Within PBEsol, ordered In0.5Ga0.5N [R-3m] (-1% (0001) biaxial strain) is found to have a volume per atom of 10.8 Å^3/atom.
Experimentally, Cr2AlC (P63/mmc) has a linear thermal expansion coefficient of 13 10⁻⁶/K (211 MAX phase, polycrystal, dilatometry). Within PBEsol, quasi-harmonic to first order, Cr2AlC MAX phase [P63/mmc] is found to have an average linear thermal expansion coefficient at room temperature (PBEsol) of 7.4 10⁻⁶/K, a mean linear CTE (300–1000 K, PBEsol) of 8.9 10⁻⁶/K, a mode-averaged Grüneisen parameter at room temperature calculated with the PBEsol functional of 1.45 and a PBEsol thermal pressure coefficient at room temperature of 4.31 MPa/K.
IrLaSi2 [Cmcm] was studied in PBE, where its D_calc equals 8.21 g/cm³, its energy relative to competing phases equals -4 meV atom⁻¹, its E_coh equals 6.11 eV/atom and its electronic DOS g(E_F) equals 0.51 per eV per atom.
Experiment gives ZnS (F-43m) a band gap of 3.7 eV (zinc blende). zinc-blende ZnS was studied in GW (G₀W₀@PBE), where its calculated smallest direct gap equals 3.364 eV.